First-principles data

trigonal intermetallic Sc3MnPb2 [P-3m1] was studied in MACE-MPA-0 (machine-learned potential) (remark: doubtful: the cell and its end members may not have kept one structure), where its energy of mixing from Sc2Pb and Mn2Pb in the P63/mmc structure equals -56.19 meV/atom.